Simulation summary

VMoZn4 (F-43m) | r²SCAN | unscreened plasma energy of free electrons 2.92 eV | lowest plasmon 16.10 eV | sunlight absorbed by an opaque piece 46 % | daylight through a 10 nm film 12 % | mean interband ε2 from 800 to 2500 nm 18
RhCoHf2 (No. 123) | r²SCAN | unscreened plasma energy of free electrons 5.15 eV | least unscreened plasma energy over polarisations 4.67 eV | lowest plasmon 13.09 eV | sunlight absorbed by an opaque piece 46 % | daylight through a 10 nm film 31 % | width of hyperbolic range 0.00 eV
RhNiCa2Ge4 (No. 38) | r²SCAN | reflectance (450 nm) 41 % | reflectance (550 nm) 41 % | reflectance (633 nm) 44 % | reflectance (650 nm) 45 %
MgHgF6 (R-3) | HSE06 | sizes of the largest moments within atomic spheres (Hg) 0.63 μB | sizes of the largest moments within atomic spheres (F) 0.23 μB